DFT results

Crystal & Space group & System & Method & Remark & Result \\
\hline
Sr2Zn2O2TeS & P3m1 & electrons & r2SCAN+SOC & The undoped crystal's own electrons and holes change the coefficient by 10 μV/K or more up to 10¹⁸ per cm³ at 900 K, and the second set's often at heavier doping and lower temperature too. Those values hang on the gap, and on giving electrons and holes the same relaxation time. r2SCAN usually makes a gap too narrow. HSE06 gives these bands a gap of 1.30 eV & (S²σ/τ)_max at T = 300 K 2.7 ×10¹⁰ W/(m K² s); (S²σ/τ)_max at T = 600 K 7.5 ×10¹⁰ W/(m K² s); (S²σ/τ)_max at T = 900 K 12 ×10¹⁰ W/(m K² s) \\
Sc$_{2}$CaS$_{4}$ & Pnma & CB electrons & r2SCAN+SOC & - & (S²σ/τ)_max at T = 300 K 4.5 ×10¹⁰ W/(m K² s); (S²σ/τ)_max at T = 600 K 15 ×10¹⁰ W/(m K² s); (S²σ/τ)_max at T = 900 K 28 ×10¹⁰ W/(m K² s) \\
In$_{4}$CdAs$_{4}$Se & R3m & p-type transport & r2SCAN+SOC & The undoped crystal's own electrons and holes change the coefficient by 10 μV/K or more up to 10¹⁸ per cm³ at 300 K, up to 10¹⁹ at 600 K and up to 10²⁰ at 900 K, and the second set's often at heavier doping and lower temperature too. Those values, of which some even have their sign reversed, hang on the gap, and on giving electrons and holes the same relaxation time. r2SCAN usually makes a gap too narrow. HSE06 gives these bands a gap of 0.35 eV & (S²σ/τ)_max at T = 300 K 4.6 ×10¹⁰ W/(m K² s); (S²σ/τ)_max at T = 600 K 14 ×10¹⁰ W/(m K² s) \\
CsCl-type barium monotelluride & - & CB electrons & r2SCAN+SOC & The undoped crystal's own electrons and holes change the coefficient by 10 μV/K or more up to 10¹⁸ per cm³ at 900 K, and the second set's often at heavier doping and lower temperature too. Those values hang on the gap, and on giving electrons and holes the same relaxation time. r2SCAN usually makes a gap too narrow. HSE06 gives these bands a gap of 1.42 eV & peak thermoelectric power factor per relaxation time at 300 K for a thermopower magnitude of 100 μV/K or more 7.0 ×10¹⁰ W/(m K² s); peak thermoelectric power factor per relaxation time at 600 K for a thermopower magnitude of 100 μV/K or more 20 ×10¹⁰ W/(m K² s); peak thermoelectric power factor per relaxation time at 900 K for a thermopower magnitude of 100 μV/K or more 50 ×10¹⁰ W/(m K² s) \\
YRh3C & Pm-3m & electrons & HSE06+SOC & - & (S²σ/τ)_max at T = 300 K 1.1 ×10¹⁰ W/(m K² s); (S²σ/τ)_max at T = 600 K 6.0 ×10¹⁰ W/(m K² s); (S²σ/τ)_max at T = 900 K 13 ×10¹⁰ W/(m K² s) \\
perovskite strontium tantalum oxynitride & - & p-type transport & HSE06+SOC & - & (S²σ/τ)_max at T = 300 K 15 ×10¹⁰ W/(m K² s); (S²σ/τ)_max at T = 600 K 46 ×10¹⁰ W/(m K² s); (S²σ/τ)_max at T = 900 K 82 ×10¹⁰ W/(m K² s) \\
HfSnSi2O7 & C2 & holes & HSE06+SOC & - & (S²σ/τ)_max at T = 300 K 13 ×10¹⁰ W/(m K² s); (S²σ/τ)_max at T = 600 K 26 ×10¹⁰ W/(m K² s); (S²σ/τ)_max at T = 900 K 30 ×10¹⁰ W/(m K² s) \\
tetragonal strontium acetylide & - & CB electrons & HSE06+SOC & - & (S²σ/τ)_max at T = 300 K 7.2 ×10¹⁰ W/(m K² s); (S²σ/τ)_max at T = 600 K 20 ×10¹⁰ W/(m K² s); (S²σ/τ)_max at T = 900 K 37 ×10¹⁰ W/(m K² s) \\